DFT results

| formula | theory | remark | film electronic permittivity (out-of-plane) |
|---|---|---|---|
| hexagonal WC(10-10) covered by tetragonal MgF₂(100) | r2SCAN+rVV10 | this method missed its lab check | 1.96 |
| epitaxial ZrO2 on Si(001) | r2SCAN+rVV10 | not checked against measurements | 4.90 |